Simulation summary

With DFT (r2SCAN), we obtain for Cd5SeS4 in Cmc21 a crystallographic density D_x of 4.91 g/cm^3, an energy relative to competing phases of 2 meV per atom and an atomisation energy per atom of 2.76 eV atom⁻¹.
Calculations on ScSe2 in C2/m with DFT (r2SCAN) yield a volume per atom of 24.4 Å3/atom.
Calculations on BaPtAl2 in R3m with DFT (PBEsol) yield a lowest zone-centre optic mode frequency (negative when imaginary) of 63.41 1/cm.
With hybrid DFT (HSE06), we obtain for SnS2 in I-42d a calculated E_g of 2.79 eV. Experiment gives SnS2 (berndtite, P-3m1) a band gap of 2.1 eV.
Calculations on Pr2SnS5 in Pbam with DFT (r2SCAN) yield an average vibrational frequency of the praseodymium atoms of 109 1/cm, an average vibrational frequency of the tin atoms of 131 1/cm and an average vibrational frequency of the sulfur atoms of 228 1/cm.
Calculations on Pt2GaSn in P-6m2 with DFT (r2SCAN) yield a real part ε_1 of the complex permittivity for 633 nm light of -9.9 and an imaginary permittivity ε″ at 633 nm of 12.
With HSE06+SOC, we obtain for holes in orthorhombic BaH2 a 300 K Seebeck coefficient when doped to 1e+18 carriers per cubic centimeter of 607 μV/K, a 300 K Seebeck coefficient when doped to 1e+19 carriers per cubic centimeter of 409 μV/K, a 300 K Seebeck coefficient when doped to 1e+20 carriers per cubic centimeter of 214 μV/K and a 300 K Seebeck coefficient when doped to 1e+21 carriers per cubic centimeter of 57 μV/K.
With DFT (r2SCAN), we obtain for CaPtSi2 in Cmcm a V_zz(Ca) of 1.73 ×10²¹ V/m², an EFG asymmetry (Ca) of 0.07, an absolute value of eQV_zz/h at the calcium nucleus of 1.71 MHz and a frequency of the uppermost Ca NQR line of 0.366 MHz.